DFT results

r²SCAN + spin-orbit coupling gives free holes in orthorhombic tin monosulfide (Pnma) (remark: The undoped crystal's own electrons and holes change the coefficient by 10 μV/K or more up to 10¹⁸ per cm³ at 600 K and up to 10¹⁹ at 900 K, and the second set's often at heavier doping and lower temperature too. Those values hang on the gap, and on giving electrons and holes the same relaxation time. r2SCAN usually makes a gap too narrow. HSE06 gives these bands a gap of 0.66 eV) a max. power factor/τ (T = 600 K) of 18 ×10¹⁰ W/(m K² s) and a max. power factor/τ (T = 900 K) of 30 ×10¹⁰ W/(m K² s).
r²SCAN + spin-orbit coupling predicts that electrons in Ga2Te5 (I4/m) (remark: The undoped crystal's own electrons and holes change the coefficient by 10 μV/K or more up to 10¹⁸ per cm³ at 900 K, and the second set's often at heavier doping and lower temperature too. Those values hang on the gap, and on giving electrons and holes the same relaxation time. r2SCAN usually makes a gap too narrow. HSE06 gives these bands a gap of 1.44 eV) has a maximum PF/τ at 300 K with a Seebeck coefficient of at least 100 μV/K in magnitude of 12 ×10¹⁰ W/(m K² s) and a maximum PF/τ at 600 K with a Seebeck coefficient of at least 100 μV/K in magnitude of 45 ×10¹⁰ W/(m K² s).
HSE06 + spin-orbit coupling gives electron transport in Y2ZnSe4 spinel a max. power factor/τ (T = 300 K) of 1.8 ×10¹⁰ W/(m K² s), a max. power factor/τ (T = 600 K) of 5.1 ×10¹⁰ W/(m K² s) and a max. power factor/τ (T = 900 K) of 9.1 ×10¹⁰ W/(m K² s).
r²SCAN + spin-orbit coupling gives free holes in AgPN2 (I-42d) a max. power factor/τ (T = 300 K) of 19 ×10¹⁰ W/(m K² s), a max. power factor/τ (T = 600 K) of 45 ×10¹⁰ W/(m K² s) and a max. power factor/τ (T = 900 K) of 57 ×10¹⁰ W/(m K² s).
r²SCAN + spin-orbit coupling predicts that holes in Ta2Rh2InSb (I-42d) (remark: The undoped crystal's own electrons and holes change the coefficient by 10 μV/K or more up to 10¹⁹ per cm³ at 900 K, and the second set's often at heavier doping and lower temperature too. Those values hang on the gap, and on giving electrons and holes the same relaxation time. HSE06 gives these bands a gap of 1.21 eV) has a max. power factor/τ (T = 300 K) of 7.2 ×10¹⁰ W/(m K² s), a max. power factor/τ (T = 600 K) of 20 ×10¹⁰ W/(m K² s) and a max. power factor/τ (T = 900 K) of 35 ×10¹⁰ W/(m K² s).
HSE06 + spin-orbit coupling predicts that electron transport in Ag2Al2Se3S (C2) has a max. power factor/τ (T = 300 K) of 1.8 ×10¹⁰ W/(m K² s), a max. power factor/τ (T = 600 K) of 4.8 ×10¹⁰ W/(m K² s) and a max. power factor/τ (T = 900 K) of 8.6 ×10¹⁰ W/(m K² s).
HSE06 + spin-orbit coupling predicts that electron transport in ordered Mg2Sn0.5Ge0.5 (R-3m) has a max. power factor/τ (T = 300 K) of 18 ×10¹⁰ W/(m K² s), a max. power factor/τ (T = 600 K) of 63 ×10¹⁰ W/(m K² s) and a max. power factor/τ (T = 900 K) of 120 ×10¹⁰ W/(m K² s).
HSE06 + spin-orbit coupling predicts that electrons in TeO2 (P-1) has a maximum PF/τ at 300 K with a Seebeck coefficient of at least 100 μV/K in magnitude of 13 ×10¹⁰ W/(m K² s).
HSE06 + spin-orbit coupling predicts that electron transport in SrGaSn (P6_3/mmc) has a max. power factor/τ (T = 300 K) of 2.1 ×10¹⁰ W/(m K² s), a max. power factor/τ (T = 600 K) of 7.7 ×10¹⁰ W/(m K² s) and a max. power factor/τ (T = 900 K) of 15 ×10¹⁰ W/(m K² s).
r²SCAN + spin-orbit coupling predicts that electron transport in Hf2Ni2AlSb (I-42d) (remark: The undoped crystal's own electrons and holes change the coefficient by 10 μV/K or more up to 10¹⁸ per cm³ at 600 K and up to 10¹⁹ at 900 K, and the second set's often at heavier doping and lower temperature too. Those values hang on the gap, and on giving electrons and holes the same relaxation time. HSE06 gives these bands a gap of 0.59 eV) has a max. power factor/τ (T = 300 K) of 14 ×10¹⁰ W/(m K² s), a max. power factor/τ (T = 600 K) of 35 ×10¹⁰ W/(m K² s) and a max. power factor/τ (T = 900 K) of 61 ×10¹⁰ W/(m K² s).
HSE06 + spin-orbit coupling gives electron transport in Mg2CdSe3 (Cc) a max. power factor/τ (T = 300 K) of 1.8 ×10¹⁰ W/(m K² s), a max. power factor/τ (T = 600 K) of 4.9 ×10¹⁰ W/(m K² s) and a max. power factor/τ (T = 900 K) of 8.7 ×10¹⁰ W/(m K² s).
r²SCAN + spin-orbit coupling gives holes in Sr2AuAs (Fm-3m) (remark: The undoped crystal's own electrons and holes change the coefficient by 10 μV/K or more up to 10¹⁸ per cm³ at 600 K and up to 10¹⁹ at 900 K, and the second set's often at heavier doping and lower temperature too. Those values hang on the gap, and on giving electrons and holes the same relaxation time. r2SCAN usually makes a gap too narrow. HSE06 gives these bands a gap of 0.72 eV) a max. power factor/τ (T = 300 K) of 28 ×10¹⁰ W/(m K² s), a max. power factor/τ (T = 600 K) of 83 ×10¹⁰ W/(m K² s) and a max. power factor/τ (T = 900 K) of 130 ×10¹⁰ W/(m K² s).